Computed values

Compound  Symmetry  System  Method  Result
YMoN<sub>3</sub>  C2/c  at 600 K  r2SCAN  frequency at which the normalised accumulated lattice thermal conductivity for 100 nm crystallites reaches 50% 72 1/cm; frequency at which the normalised accumulated lattice thermal conductivity for 100 nm crystallites reaches 90% 231 1/cm
Zn<sub>2</sub>BeTe<sub>3</sub>(1 0 0) surface  Cmc2<sub>1</sub>  -  r2SCAN  surface ionization potential (IP) 5.45 eV
Au<sub>2</sub>Pb deposited on 6H-SiC (000-1)  -  -  r2SCAN  interface energy E<sub>int</sub> 1.15 J m⁻²
Ni<sub>2</sub>Cu<sub>7</sub>Zn<sub>3</sub>  I4/mmm  -  r2SCAN  bandwidth of hyperbolic dispersion 0.00 eV; mean imaginary part of the interband dielectric function from 800 to 2500 nm 20
UNCl (uranium nitride chloride)  P4/nmm  -  LDA+U  largest atomic spin magnetic moment 1.994 μB
quartz (silicon(IV) oxide)  P3<sub>2</sub>21  C-C pair (C<sub>O</sub>–C<sub>O</sub>)  PBE0  E<sub>bind</sub> for C<sub>O</sub> (q = 0) + C<sub>O</sub> (q = 0) ⇌ (C<sub>O</sub>-C<sub>O</sub>) (q = 0) (> 0 is attractive) 4.70 eV; E<sub>bind</sub> for C<sub>O</sub> (q = -1) + C<sub>O</sub> (q = 0) ⇌ (C<sub>O</sub>-C<sub>O</sub>) (q = -1) (> 0 is attractive) 3.89 eV
TaRu<sub>3</sub>  I4/mmm  -  PBEsol + spin-orbit coupling  unscreened plasma frequency 5.9 eV; ⟨v_F²⟩^(1/2) 0.44 ×10⁶ m/s; total DOS at the Fermi level (both spins) 1.00 per eV per atom; λ 0.67; transport EPC parameter 0.67; energy below which phonons contribute 50% of the transport coupling constant λ<sub>tr</sub> 18 meV
Sc<sub>2</sub>ZrCo<sub>9</sub>  R-3m  -  r2SCAN  mass density 7.44 g cm⁻³